Calculated properties

Formula & Theory & Unit cell volume [Å³] & Number of atoms in the cell & Volume per atom [Å³] \\
\hline
L12 Co$_3$Ta & GGA-PBEsol & 46.24 & 4 & 11.56 \\